First-principles data

| Compound | Space group | Case | Theory | Remark | Result |
|---|---|---|---|---|---|
| body-centered tetragonal In(101)/trigonal NiTe₂(0001) junction | - | - | r2SCAN+rVV10 | - | work of interfacial separation 0.810 J/m²; minimum distance across the interface d_min 3.08 angstrom; contact potential difference Φ(In) − Φ(NiTe₂) -0.689 eV |
| TlAtBr₂ | R3̄m | - | r2SCAN+rVV10 | - | magnitude of e²qQ/h at the Br site 282 MHz; highest pure quadrupole resonance frequency of bromine 141 MHz |
| K₄GeBr₆ | P4/mnc | - | r2SCAN+rVV10 | - | E above hull 24 meV/atom; cohesion energy 3.10 eV atom⁻¹; calculated density 3.39 g/cm3 |
| YInSc₂Ga₂N₆ | Cm | on the lattice of YInSc2Al2N6 | RS-DDH | - | calculated direct band gap 2.419 eV |
| NiCu₄Zn₄ | I4/mmm | - | r²SCAN | - | plasma frequency 7.58 eV; rms band velocity at the Fermi level 8.88 ×10⁵ m/s; λ × ρ0 7.94 ×10⁻¹⁶ Ω m²; minimum plasma frequency 7.31 eV; ħω_p (max) 7.72 eV; ρλ product along the best axis 7.83 ×10⁻¹⁶ Ω m² |
| MgGa | I41/a | - | r²SCAN | - | TCR at 300 K 0.35 % per K; resistivity ρ at T = 77 K 4.2 μΩ cm; lowest 8 nm nanowire resistivity among the three axes at 300 K 38 μΩ cm; 300 K current-weighted mean free path of conduction electrons 7.6 nm; transport relaxation time τtr (Drude model, 300 K) 8.3 fs; carrier thermal conductivity at 300 K according to the Wiedemann–Franz law 31 W/m·K |
| Nb₃Mo₂ | I4/mmm | - | PET-OMAD-S (machine-learned potential) | - | formation enthalpy -0.11 eV atom⁻¹ |
| monoclinic HfO₂ | - | Ba_{Hf}–Sc_{Hf} complex | r²SCAN | the host may rearrange around Ba_Hf–Sc_Hf(-1) | charge-state transition level (−3/−1) referenced to the VBM 1.31 eV |